Calculated properties

According to MACE-MPA-0 (machine-learned potential), MgSn5 [P-6m2, #187] has a unit cell volume (6 atoms) of 159.4 Å³. At the r2SCAN level, K2Ti2O5 [C2/m, #12] shows a volume of the unit cell of 280.4 Å³ and a number of atoms in the cell of 18. According to r2SCAN, YFeSi [P4/nmm, #129] has a cell volume of 105.4 Å³, a number of formula units Z of 2 and a volume per atom of 17.57 Å³. According to PBEsol, CaPr2S3 [P-3m1, #164] has a conventional cell volume of 135.1 Å³, a number of atoms in the cell of 6 and a volume per atom of 22.52 Å³. According to r2SCAN, Mg2CdZn2S5 [I-4m2, #119] has a volume of the conventional unit cell of 436.8 Å³ and a number of atoms in the cell of 20. At the PBEsol level, Cr4AgZnO8 [F-43m] shows a unit cell volume (56 atoms) of 595.7 Å³. At the PBEsol level, Cs2UO2Cl4 [C2/m, #12] shows a unit cell volume of 515.5 Å³, a number of atoms in the cell of 18 and a volume per atom of 28.64 Å³. At the PBE level, BeP2O6 [I4122] shows a conventional cell volume (Z = 4) of 871.2 Å³. According to r2SCAN, Bi12SnO20 [I23, #197] has a unit cell volume (66 atoms) of 1080 Å³ and a volume per atom of 16.36 Å³. At the HSE06 level, KLi2SbSe4 [I-42m] shows a volume of the unit cell of 443.9 Å³ and a number of atoms in the cell of 16. According to PBE, InNa7O4 [C2/m, #12] has a unit cell volume of 497.5 Å³, a number of formula units Z of 2 and a volume per atom of 20.73 Å³. According to PBEsol, CdSnAs2 [Pmm2] has a volume of the conventional unit cell of 112.0 Å³, a number of formula units Z of 1 and a volume per atom of 28.01 Å³. According to r2SCAN+U+rVV10, Fe2TiI6 [C2/m, #12] has a volume of the unit cell (18 atoms) of 595.1 Å³. According to rVV10, Ti2NbMoSe8 [Cm, #8] has a conventional cell volume (24 atoms) of 539.7 Å³. According to PBEsol, Sc2SbSe [R-3m, #166] has a volume of the unit cell (hexagonal axes) of 264.1 Å³, a number of formula units Z of 3 and a volume per atom of 22.01 Å³. At the vdW-DF3-opt2 level, CaSb4Te7 [P-3m1, #164] shows a volume of the unit cell (Z = 1) of 390.7 Å³.